Simulation summary

We ran DFT (LDA) on Sr₂Co₃Ag₄ [#69] (remark: not the ground state) and found that its net moment is 0.4 μB per atom. We ran r2SCAN + spin-orbit coupling on Ti₂Co₂Sn [#166] and found that its orbital moments (spins along c, Co) is 0.050 μB and its orbital moments (spins along a, Co) is 0.050 μB. We ran DFT-r2SCAN on Nb₇O₈ [#65] (element: Li) and found that its mean binding energy of Li in the voids is 1.02 eV, its mean voltage on filling with Li is 1.02 V, its swelling on filling with Li is 3.0 % and its energy above rivals once filled with Li is 93 meV per atom. When MnCo3Si4 [R3] is calculated with DFT-r2SCAN, the plasma frequency is 0.58 eV, the rms Fermi velocity is 1.74 ×10⁵ m/s, the resistivity times mean free path is 284 ×10⁻¹⁶ Ω m², the lowest plasma frequency is 0.34 eV, the highest plasma frequency is 0.88 eV and the resistivity times mean free path along best axis is 137 ×10⁻¹⁶ Ω m².